Simulation summary

formula	symmetry	method	SnS2–HfS2 mixing energy (Fd-3m endmembers as reference) [meV atom⁻¹]
HfSnS4	Imma, No. 74	WC	60.55